TiNiCu2 (P4/nmm) by HSE06 hybrid DFT → volume of the unit cell 100.8 Å³, number of formula units Z 2
barium hexafluorotitanate (R-3m) by r²SCAN+U+rVV10 → cell volume V (hexagonal axes) 337.2 Å³, number of formula units Z 3
WBeP2 (R3m) by r2SCAN meta-GGA → conventional cell volume (hexagonal axes, 12 atoms) 177.4 Å³, volume per atom 14.78 Å³
ordered Sc0.5In0.5N (P4/mmm) by PET-OMat-S (machine-learned potential) → conventional cell volume 49.30 Å³, number of atoms in the cell 4